Computed values

With r2SCAN+rVV10, we obtain for ScTi3N4 [Pm-3m, cubic] a magnetic moment of 0.00 μB per formula unit.

Calculations on Zr2NiPt [Amm2, orthorhombic] with r2SCAN meta-GGA yield a magnetic moment of 0.00 μB per formula unit.